r2SCAN with HSE06 band edges predicts that Cr replacing Mg (Cr_Mg) in chalcopyrite magnesium germanium arsenide has a trap level Et − Ev (+1/0) of 0.22 eV, a trap depth Ec − Et (+1/0) of 1.29 eV, a trap level Et − Ev (0/−1) of 1.16 eV and a trap depth Ec − Et (0/−1) of 0.35 eV.

PBE0 gives H in an interstitial position neighboring a F vacancy defect (Hᵢ–Vac_F) in α-calcium fluoride (remark: the atom fills the vacancy; at or just beyond a band edge in HSE06) a trap level Et − Ev (0/−2) of 9.86 eV and a trap depth Ec − Et (0/−2) of 0.36 eV.

r2SCAN+rVV10 with HSE06 band edges predicts that F replacing Te (F_Te) in AgInTeS (space group Cc) has a trap level Et − Ev (+1/−1) of 1.02 eV and a trap depth Ec − Et (+1/−1) of 0.13 eV.

HSE06 predicts that N replacing Se (N_Se) in HgIn₄As₄Se (space group R3m) has a trap level Et − Ev (0/−1) of 0.03 eV and a trap depth Ec − Et (0/−1) of 0.27 eV.

r2SCAN with HSE06 band edges predicts that Sb replacing Te (Sb_Te) in SrGeTeO₆ (space group P312) (remark: further charges may be stable) has a trap level Et − Ev (0/−1) of 1.90 eV and a trap depth Ec − Et (0/−1) of 3.23 eV.

HSE06 predicts that La on Hf's site next to interstitial H in monoclinic HfO2 (space group P21/c) (remark: the host may rearrange around La_Hf–H_i(+2)) has a trap level Et − Ev (+2/+1) of 0.25 eV and a trap depth Ec − Et (+2/+1) of 5.44 eV.

r2SCAN with HSE06 band edges predicts that Bi on Pb's site in PbUO4 (space group Pbcm) (remark: further charges may be stable) has a trap level Et − Ev (+1/0) of 1.81 eV and a trap depth Ec − Et (+1/0) of 1.33 eV.

HSE06 predicts that a La vacancy defect (Vac_La) in LaBiO₄ (space group C2/c) has a trap level Et − Ev (+2/+1) of 1.32 eV, a trap depth Ec − Et (+2/+1) of 1.14 eV, a trap level Et − Ev (+1/−1) of 1.46 eV, a trap depth Ec − Et (+1/−1) of 0.99 eV, a trap level Et − Ev (−1/−3) of 2.43 eV and a trap depth Ec − Et (−1/−3) of 0.02 eV.

r2SCAN with HSE06 band edges gives an O vacancy defect (Vac_O) in lanthanum zirconate pyrochlore (site 48f at 0.42 0.12 0.12) (remark: further charges may be stable) a trap level Et − Ev (+2/+1) of 3.69 eV, a trap depth Ec − Et (+2/+1) of 1.91 eV, a trap level Et − Ev (+1/0) of 4.28 eV, a trap depth Ec − Et (+1/0) of 1.33 eV, a trap level Et − Ev (0/−1) of 4.53 eV and a trap depth Ec − Et (0/−1) of 1.08 eV.

r2SCAN+rVV10 with HSE06 band edges gives a Se vacancy defect (Vac_Se) in Bi₃InSe₆ (space group R3m) (site 3a at 0 0 0.41) (remark: further charges may be stable) a trap level Et − Ev (+2/0) of 0.62 eV and a trap depth Ec − Et (+2/0) of 0.36 eV.

PBE0 predicts that Ge replacing Zr neighboring Al replacing Zr (Ge_Zr–Al_Zr) in monoclinic zirconia (space group P2₁/c) has a trap level Et − Ev (0/−1) of 1.42 eV and a trap level Et − Ev (−1/−3) of 4.22 eV.

HSE06 predicts that W replacing Al (W_Al) in amorphous O₀.₆₂₅Al₀.₂₅Si₀.₁₂₅ (mean over sites) (remark: this method failed its lab check; a learned potential made the glass; HSE06 spreads holes too much in silica) has a trap level Et − Ev (+2/+1) of 2.50 eV, a trap depth Ec − Et (+2/+1) of 3.24 eV, a trap level Et − Ev (+1/0) of 3.73 eV, a trap depth Ec − Et (+1/0) of 2.01 eV, a trap level Et − Ev (0/−1) of 4.47 eV and a trap depth Ec − Et (0/−1) of 1.27 eV.

r2SCAN with HSE06 band edges predicts that interstitial N (Nᵢ) in Ba₅Si₂N₆ (space group P2₁2₁2₁) has a trap level Et − Ev (+1/0) of 0.79 eV, a trap depth Ec − Et (+1/0) of 1.69 eV, a trap level Et − Ev (0/−1) of 1.68 eV, a trap depth Ec − Et (0/−1) of 0.80 eV and a trap level Et − Ev (−1/−3) of 2.22 eV.

r2SCAN with HSE06 band edges predicts that Cr replacing Sc (Cr_Sc) in ScTiSbO₆ (space group P-31c) has a trap level Et − Ev (+3/+2) of 1.05 eV, a trap depth Ec − Et (+3/+2) of 3.38 eV, a trap level Et − Ev (+2/+1) of 1.08 eV, a trap depth Ec − Et (+2/+1) of 3.35 eV, a trap level Et − Ev (+1/0) of 1.48 eV and a trap depth Ec − Et (+1/0) of 2.96 eV.

r2SCAN with HSE06 band edges predicts that H in an interstitial position (Hᵢ) in 6H-Ba₄Ta₂O₉ (space group P6₃/m) has a trap level Et − Ev (+1/−1) of 3.44 eV and a trap depth Ec − Et (+1/−1) of 2.15 eV.

HSE06 predicts that C replacing P (C_P) in BaAu₂P₄ (space group Fddd) has a trap level Et − Ev (+1/0) of 0.22 eV, a trap depth Ec − Et (+1/0) of 0.47 eV, a trap level Et − Ev (0/−1) of 0.61 eV and a trap depth Ec − Et (0/−1) of 0.08 eV.

DD-RSH-CAM gives antisite Ge on the Mg sublattice (Ge_Mg) in orthopyroxene magnesium metagermanate (site 8c at 0.15 0.12 0.16) (remark: further charges may be stable) a trap level Et − Ev (+2/0) of 5.07 eV and a trap depth Ec − Et (+2/0) of 2.07 eV.

r2SCAN with HSE06 band edges predicts that H in an interstitial position (Hᵢ) in BaAg₂PdF₆ (space group C2/m) has a trap level Et − Ev (+1/0) of 1.88 eV, a trap depth Ec − Et (+1/0) of 1.42 eV and a trap level Et − Ev (0/−1) of 2.72 eV.

HSE06 predicts that Fe replacing Hf (Fe_Hf) in hafnium disulfide (space group R-3m) has a trap level Et − Ev (+1/0) of 0.08 eV, a trap depth Ec − Et (+1/0) of 1.73 eV, a trap level Et − Ev (0/−1) of 0.21 eV, a trap depth Ec − Et (0/−1) of 1.61 eV, a trap level Et − Ev (−1/−2) of 1.70 eV and a trap depth Ec − Et (−1/−2) of 0.12 eV.

HSE06 gives H vacancy in Cs3B6H12Se4Br (space group P63mc) (site 6c at 0.43 0.57 0.8) a trap level Et − Ev (+1/0) of 2.28 eV, a trap depth Ec − Et (+1/0) of 3.34 eV, a trap level Et − Ev (0/−1) of 4.16 eV and a trap depth Ec − Et (0/−1) of 1.46 eV.

r2SCAN with HSE06 band edges gives I replacing Te (I_Te) in RhGeTe (space group Pbca) (remark: further charges may be stable) a trap level Et − Ev (+1/0) of 0.65 eV and a trap depth Ec − Et (+1/0) of 0.01 eV.

HSE06 gives S vacancy in Mg2SeS (space group R-3m) a trap level Et − Ev (+2/+1) of 1.74 eV, a trap depth Ec − Et (+2/+1) of 1.16 eV, a trap level Et − Ev (+1/0) of 1.98 eV and a trap depth Ec − Et (+1/0) of 0.92 eV.

HSE06 predicts that a Se vacancy defect (Vac_Se) in LaBi₃Se₆ (space group P2₁/m) (site 2e at 0.57 0.25 0.4) (remark: further charges may be stable) has a trap level Et − Ev (+2/0) of 0.74 eV, a trap depth Ec − Et (+2/0) of 0.83 eV, a trap level Et − Ev (0/−2) of 1.27 eV and a trap depth Ec − Et (0/−2) of 0.30 eV.

DD-RSH-CAM predicts that F on O's site in Ca2TiSnSi2O10 (space group P-1) (site 2i at 0.27 0.39 0.6) (remark: further charges may be stable) has a trap level Et − Ev (+1/0) of 4.86 eV and a trap depth Ec − Et (+1/0) of 2.23 eV.